formula	symmetry	case	method	remark	result
Na3Sr3P2Sb	P-62m	-	mBEEF	-	hole mass (harmonic mean over directions) 0.470 m_e
monoclinic Li₃PSSe₃	Cm, No. 8	-	r²SCAN	-	hole mass (harmonic mean over directions) 1.114 m_e
trigonal ordered Mg₀.₅Cd₀.₅S	P3m1, No. 156	(10-10)-plane biaxial strain: +2%	GGA-PBEsol	-	hole mass (harmonic mean over directions) 0.494 m_e; energy relative to the unstrained cell 4.497 meV/atom; mean in-plane stress, positive in tension 1.567 GPa
Mg5HgSTe5	Pmm2	-	GGA-PBEsol	-	hole mass (harmonic mean over directions) 0.427 m_e
K4Na3LiS2Se2	Fmm2	-	r²SCAN	doubtful	hole mass (harmonic mean over directions) 1.468 m_e
trigonal MgCdZn₄Te₆	P3m1, No. 156	-	MS0	-	hole mass (harmonic mean over directions) 0.311 m_e
hexagonal NaCaCO₃F	P-6m2, No. 187	-	TASK	doubtful	hole mass (harmonic mean over directions) 1.638 m_e
C13H10N4O5	C2	+1.5% biaxial strain in the (010) plane	rVV10	doubtful	hole mass (harmonic mean over directions) 3.996 m_e
BaCa3Se4	Cmmm	-	GGA-PBEsol	-	hole mass (harmonic mean over directions) 0.413 m_e; shear modulus (Hill average) 29.80 GPa; Young's modulus (Hill average) 74.15 GPa; Poisson's ratio (Hill average) 0.244; longitudinal speed of sound in a polycrystal 4.532 km/s
chalcopyrite silver gallium sulfide	-	(100)-plane biaxial strain: -0.8%	r²SCAN	-	hole mass (harmonic mean over directions) 0.537 m_e; energy relative to the unstrained cell 0.628 meV/atom; mean in-plane stress, positive in tension -0.551 GPa
trigonal Ca₂SnSe₃	P-3m1, No. 164	-	GGA-PBEsol	-	hole mass (harmonic mean over directions) 0.332 m_e; shear modulus (Hill average) 31.53 GPa; Young's modulus (Hill average) 78.88 GPa; elastic constant C11 89.91 GPa; elastic constant C12 27.12 GPa
orthorhombic ordered HgBr₀.₂₅Cl₁.₂₅I₀.₅	Fmm2, No. 42	-	r2SCAN+D3(BJ)	doubtful	hole mass (harmonic mean over directions) 0.897 m_e
rhombohedral ordered CoPSe₀.₇₅S₀.₂₅	R3, No. 146	-	r2SCAN+rVV10	-	hole mass (harmonic mean over directions) 0.436 m_e; energy of mixing from CoPS and CoPSe in the P213 structure 10.79 meV/atom
trigonal Na₂SrSe₂	P-3m1, No. 164	-	HSE06	-	hole mass (harmonic mean over directions) 1.321 m_e
Cd2PbS2Te	I-4m2	-	GGA-PBEsol	doubtful	hole mass (harmonic mean over directions) 1.057 m_e
monoclinic HfSi₃S₈	C2/m, No. 12	-	TPSS	-	hole mass (harmonic mean over directions) 0.555 m_e
rhombohedral ordered Mg₀.₂₅Cd₀.₂₅Zn₀.₅S	R3m, No. 160	-	GGA-PBEsol	-	hole mass (harmonic mean over directions) 0.468 m_e; shear modulus (Hill average) 23.21 GPa; Young's modulus (Hill average) 62.43 GPa; elastic constant C11 103.4 GPa; elastic constant C12 48.39 GPa
monoclinic AgAlSe₂O₈	C2/m, No. 12	-	HSE06	doubtful	hole mass (harmonic mean over directions) 4.829 m_e
rhombohedral RbLaO₂	R-3m, No. 166	-	GGA-PBEsol	-	hole mass (harmonic mean over directions) 1.248 m_e
orthorhombic SrLaAgSSe₂	Cmcm, No. 63	-	GGA-PBEsol	-	hole mass (harmonic mean over directions) 0.519 m_e; shear modulus (Hill average) 24.24 GPa; Young's modulus (Hill average) 62.70 GPa; Poisson's ratio (Hill average) 0.293; longitudinal speed of sound in a polycrystal 3.797 km/s
C6H6	Pbca	+1.5% biaxial strain in the (010) plane	rVV10	-	hole mass (harmonic mean over directions) 2.341 m_e; energy relative to the unstrained cell 0.161 meV/atom; mean in-plane stress, positive in tension 0.175 GPa
orthorhombic ordered ZnS₀.₂₅Se₀.₇₅	Amm2, No. 38	-0.5% [010] uniaxial strain	r²SCAN	-	hole mass (harmonic mean over directions) 0.306 m_e; energy relative to the unstrained cell 0.174 meV/atom; uniaxial stress, positive in tension -0.452 GPa
monoclinic dibarium trisilicate	P2₁, No. 4	+1.5% biaxial (001) strain at constant perpendicular cell length	r²SCAN	doubtful	hole mass (harmonic mean over directions) 5.627 m_e
CaCd2Zn2S5	R3m	-	LDA	-	hole mass (harmonic mean over directions) 0.445 m_e
monoclinic C₄S₆	P2₁/c, No. 14	under 1.5 GPa	r2SCAN+D4	doubtful	hole mass (harmonic mean over directions) 1.623 m_e
trigonal ordered SnTe₀.₂₅S₁.₇₅	P3m1, No. 156	+3% biaxial (0001) strain at constant perpendicular cell length	r2SCAN+D3(BJ)	-	hole mass (harmonic mean over directions) 2.376 m_e; energy relative to the unstrained cell 19.82 meV/atom; mean in-plane stress, positive in tension 4.035 GPa
hexagonal KSnAs	P6₃mc, No. 186	(10-10)-plane biaxial strain: +2%	GGA-PBEsol	-	hole mass (harmonic mean over directions) 0.333 m_e; energy relative to the unstrained cell 3.972 meV/atom; mean in-plane stress, positive in tension 1.020 GPa
rhombohedral ordered Sc₀.₂₅In₀.₅Al₀.₂₅N	R3m, No. 160	-	GGA-PBEsol	doubtful	hole mass (harmonic mean over directions) 0.608 m_e
cubic Ag₄HF₃	Pm-3m, No. 221	-	LDA	-	hole mass (harmonic mean over directions) 0.456 m_e
PbHg2MgS4	I-4	-	GGA-PBEsol	-	hole mass (harmonic mean over directions) 1.096 m_e; shear modulus (Hill average) 5.25 GPa; Young's modulus (Hill average) 15.24 GPa; elastic constant C11 60.98 GPa; elastic constant C12 47.23 GPa; elastic constant C13 48.57 GPa
tetragonal ordered Cd₀.₅Zn₀.₅Te	P-4m2, No. 115	-	TASK	-	hole mass (harmonic mean over directions) 0.279 m_e; median energy of the optical transitions 5.558 eV
monoclinic ordered Sc₀.₂₅Ga₀.₅Al₀.₂₅N	Pm, No. 6	under 4 GPa	r2SCAN+rVV10	doubtful	hole mass (harmonic mean over directions) 0.662 m_e